DFT results

We ran r2SCAN+rVV10 on RbPrTe4 (P4/nbm) and found that its nearest neighbours (Te–Te) is 2.79 Å, its nearest neighbours (Pr–Te) is 3.30 Å and its nearest neighbours (Rb–Te) is 3.75 Å.

We ran r2SCAN with HSE06 band edges on interstitial Ca in CaBi2O4 (C2/m) (under the most favorable growth conditions for the defect) (remark: further charges may be stable) and found that its formation energy with Fermi level at valence band top (charge +2) is -1.60 eV, its formation energy with Fermi level at valence band top (charge +1) is 1.25 eV and its formation energy with Fermi level at valence band top (charge 0) is 4.15 eV.

We ran DFT (r2SCAN) on NaBaScWO6 (F-43m) and found that its net moment is 0.00 μB per atom.

We ran DFT (r2SCAN) on TbMoB4 (Pbam) and found that its electrons per atom (filled shells, Tb 5d) is 2.0, its band centre from the valence band top (filled shells, Tb 5d) is -3.61 eV, its electrons per atom (filled shells, Mo 4d) is 5.0, its band centre from the valence band top (filled shells, Mo 4d) is -3.06 eV, its electrons per atom (filled shells, B 2p) is 2.5 and its band centre from the valence band top (filled shells, B 2p) is -4.16 eV.

We ran r2SCAN+rVV10 on EuInCl3 (Cmcm) and found that its field gradient Vzz (Eu) is 6.46 ×10²¹ V/m², its field gradient's asymmetry (Eu) is 0.40, its quadrupole coupling size (Eu) is 141 MHz, its highest NQR line (Eu) is 41.1 MHz, its field gradient Vzz (In) is 1.61 ×10²¹ V/m² and its field gradient's asymmetry (In) is 0.39.

When NaPt8(0001) (P-3m1) is calculated with DFT-PBEsol, the surface energy is 1.17 J/m².

When Nb2Fe3Ni (P63/mmc) is calculated with DFT (r2SCAN), the field gradient Vzz (Ni) is 0.86 ×10²¹ V/m², the field gradient's asymmetry (Ni) is 0.00, the quadrupole coupling size (Ni) is 3.38 MHz and the highest NQR line (Ni) is 1.69 MHz.

We ran hybrid DFT (HSE06) on Na3BiO3 (I-43m) and found that its calculated least direct gap is 4.18 eV, its calculated band gap with spin-orbit coupling is 3.95 eV and its calculated least direct gap with spin-orbit coupling is 4.00 eV.

We ran DFT (r2SCAN) on NbCrRuZn (F-43m) and found that its permittivity at 633 nm (ε1) is 7.2 and its permittivity at 633 nm (ε2) is 30.

We ran DFT (r2SCAN) on MnFe8 (I4/mmm) and found that its mean Bader charge (Mn) is 0.34 e and its mean Bader charge (Fe) is -0.04 e.

When Zr5NiSb3 (P63/mcm) is calculated with DFT (r2SCAN), the bulk modulus is 124 GPa.

When Hf3NbGa2N2 (P3m1) is calculated with HISS, the volume is 14.9 Å³ per atom.